Calculations on rhombohedral MgMnGa2O6 (magnesium manganese gallium oxide) [#146] with r²SCAN+U yield an elastic constant (C15) of 0.1 GPa. Calculations on orthorhombic Cu3S (copper sulfide) [#63] with BEEF-vdW (remark: doubtful: it relaxed to a cell whose proportions differ from the given one's by over 8%) yield a volume of 14 Å³ per atom. Calculations on hexagonal lanthanum fluoride selenide [#187] with r2SCAN yield a powder d of 20.5 pm/V, a largest d with pump and harmonic polarised alike of 29.7 pm/V and a Miller ratio of 0.185 pm/V. Calculations on tetragonal Hg2UCl5 (mercury uranium chloride) [#139] with r²SCAN+rVV10 yield a volume of 31 Å³ per atom. With AM05, we obtain for tetragonal magnesium orthogermanate [#121] a formation energy of -2.2 eV per atom. Calculations on orthorhombic iridium monoboride [#63] with r2SCAN yield a plasma frequency of 3.64 eV, a rms Fermi velocity of 7.37 ×10⁵ m/s, a resistivity times mean free path of 29.4 ×10⁻¹⁶ Ω m², a lowest plasma frequency of 2.81 eV, a highest plasma frequency of 4.25 eV and a resistivity times mean free path along best axis of 22.0 ×10⁻¹⁶ Ω m². With r2SCAN, we obtain for monoclinic intermetallic Mg3CuGa3 [#12] an electrons per atom (filled shells, Cu 3d) of 9.7, a band centre from the Fermi level (filled shells, Cu 3d) of -3.66 eV, an electrons per atom (filled shells, Ga 4s) of 1.4, a band centre from the Fermi level (filled shells, Ga 4s) of -6.43 eV, an electrons per atom (filled shells, Ga 4p) of 3.0 and a band centre from the Fermi level (filled shells, Ga 4p) of -2.87 eV. Calculations on holes in PbSb2O6 [P-31m] with HSE06 + spin-orbit coupling yield a Seebeck coefficient at 300 K (doping 1e+18 per cm³) of 502 μV/K, a Seebeck coefficient at 300 K (doping 1e+19 per cm³) of 306 μV/K, a Seebeck coefficient at 300 K (doping 1e+20 per cm³) of 131 μV/K and a Seebeck coefficient at 300 K (doping 1e+21 per cm³) of 42 μV/K. Calculations on tetragonal ZnGaAlSe4 (zinc gallium aluminum selenide) [#82] with r2SCAN yield an elastic constant (C11) of 70.8 GPa, an elastic constant (C12) of 43.6 GPa, an elastic constant (C13) of 30.6 GPa, an elastic constant (C33) of 67.6 GPa, an elastic constant (C44) of 34.0 GPa and an elastic constant (C66) of 47.7 GPa. With r²SCAN+rVV10, we obtain for hexagonal CaSb (calcium antimonide) [#194] a shear modulus of 23.7 GPa, a Young's modulus of 60.0 GPa, a Poisson ratio of 0.27, a density of 4.20 g/cm³, a hydrostatic bulk modulus of 42.6 GPa and a universal anisotropy index of 0.51. With r²SCAN+rVV10, we obtain for a-Si0.58Mg0.42O1.58 (remark: a learned potential made the glass) a density of 2.690 g/cm³, a Young's modulus of 92.500 GPa, a mean coordination of the cations of 4.341, a mean bond length of 1.812 Å and a formation energy of -2.977 eV/atom. With r2SCAN, we obtain for Tl3AgMo2O8 [P-3m1] a distance to the next valence band of 0.00 eV. With r2SCAN, we obtain for orthorhombic CaGaO4B [#37] a largest Pockels coefficient of 1.17 pm/V, a largest n3r of 5.53 pm/V and a largest n3r over the permittivity along the field of 0.69 pm/V. Calculations on orthorhombic ordered Ba0.75Sr0.25O [#65] with rigid-ion Morse (force field) yield a volume of 20 Å³ per atom. With r2SCAN, we obtain for tetragonal NdCoSi3 (neodymium cobalt silicide) [#107] a rms displacement at 298 K (Nd, c) of 0.071 Å, a rms displacement at 298 K (Nd, perpendicular to c) of 0.069 Å, a rms displacement at 298 K (Co, c) of 0.061 Å, a rms displacement at 298 K (Co, perpendicular to c) of 0.064 Å, a rms displacement at 298 K (Si, c) of 0.071 Å and a rms displacement at 298 K (Si, perpendicular to c) of 0.084 Å. Calculations on the point defect Si_Se in orthorhombic Ca2SiSe4 [#62] (8d site (0.17, 0.54, 0.26)) with r²SCAN+rVV10 with HSE06 band edges (remark: further charges may be stable) yield a zero phonon line (electron capture at charge +1) of 2.13 eV and a classical barrier to nonradiative capture (electron capture at charge +1) of 0.02 eV. With r2SCAN, we obtain for cubic Co4Ga3Ge (cobalt gallium germanide) [#229] a density of 9.17 g/cm³, an energy above competing phases of 45 meV/atom, a cohesive energy of 4.02 eV/atom and a states at Fermi level of 0.25 per eV per atom. Calculations on a-As-Te-Ge-Sb (30 at.% Te, 20 at.% Ge and 20 at.% Sb, balance As) with r²SCAN+rVV10 (remark: a learned potential made the glass; this method failed its lab check; its conductivities tend to be low) yield a Allen-Feldman thermal conductivity (600 K) of 0.147 W/(m K). With HSE06, we obtain for Sr2CaMoO6 [C2/m] (remark: without LO-TO splitting) a highest zone-center phonon frequency of 818 cm⁻¹. Calculations on Ti2SiGe [Cmmm] with SevenNet-l3i5 (machine-learned potential) (remark: doubtful: it relaxed to a cell whose proportions differ from the given one's by over 8%) yield a volume of 15 Å³ per atom. Calculations on monoclinic V2O11Se2 [#15] with r2SCAN yield a highest polar longitudinal frequency of 1100 cm-1. Calculations on AlGaNP [P1] (+2.25% uniaxial strain along [100]) with r2SCAN yield a lowest optical phonon at the zone centre (negative if imaginary) of 109.4 cm⁻¹. With r2SCAN, we obtain for hexagonal Nb2AlB6 (niobium aluminum boride) [#191] a shear modulus of 162 GPa and a Young's modulus of 400 GPa. Calculations on tetragonal Nb2Pd9Te (niobium palladium telluride) [#123] with r2SCAN yield an electrons per atom (filled shells, Nb 4d) of 3.9, a band centre from the Fermi level (filled shells, Nb 4d) of -3.66 eV, an electrons per atom (filled shells, Pd 4d) of 9.2, a band centre from the Fermi level (filled shells, Pd 4d) of -3.53 eV, an electrons per atom (filled shells, Te 5s) of 1.8 and a band centre from the Fermi level (filled shells, Te 5s) of -12.19 eV. With r²SCAN+rVV10 with HSE06 band edges, we obtain for rhombohedral CsICl2 (10-11) grown on tetragonal HgCdTe2 (112) [zincblende (110)] a valence offset (film less substrate) of -1.54 eV and a conduction offset (film less substrate) of 1.23 eV. With r²SCAN+U, we obtain for monoclinic SrCr2Se4O12 [#10] an electron density of states mass of 7.0 m_e, an effective density of conduction states at 300 K of 4.7e+20 per cm³, a distance to the next conduction band of its spin of 0.02 eV, a hole mass of 13 m_e, a hole density of states mass of 14 m_e and an effective density of valence states at 300 K of 1.3e+21 per cm³. Calculations on hexagonal SnCs2Ge3O9 [#176] with r2SCAN (remark: without LO-TO splitting) yield a highest zone-center phonon frequency of 939 cm⁻¹. With HSE06, we obtain for orthorhombic Sr2Bi2O7 (strontium bismuth oxide) [#74] (under biaxial strain of +1% in the (010) plane) (remark: without LO-TO splitting) a highest zone-center phonon frequency of 699 cm⁻¹. With r²SCAN+rVV10, we obtain for a (110) slab of tetragonal intermetallic NaBi [#123] a surface energy of 0.4 J/m². With r2SCAN, we obtain for orthorhombic intermetallic ThRe2Al10 [#63] a shear modulus of 79 GPa and a Young's modulus of 196 GPa. With r2SCAN, we obtain for rhombohedral rubidium bromate [#160] (remark: without LO-TO splitting) a highest zone-center phonon frequency of 801 cm⁻¹. Calculations on tetragonal intermetallic Nb3CrMo4 [#123] (fixed Nb3TiMo4 cell) with rMS-RPBEl yield a density of states within about 0.2 eV of the Fermi level of 0.556 states/eV per atom.